We ran r2SCAN on a ZrTiN2(10-14) slab (space group #166) and found that its kinetic barrier to dissociative adsorption of H2 gas with the r2SCAN meta-GGA is 0.40 eV, its energy barrier for H2 dissociation from the molecularly adsorbed state (r²SCAN) is 0.54 eV, its energy of the H2 dissociation transition state with the r2SCAN functional is 0.40 eV, its molecular H2 adsorption energy (DFT, r2SCAN) is -0.14 eV and its E_ads(dissociated H2, adjacent fragments, r2SCAN) is -0.46 eV.